Simulation summary

* InAlCl6 (C2): r2SCAN+D3(BJ) lowest zone-center optical phonon frequency (negative if imaginary) 84.12 cm-1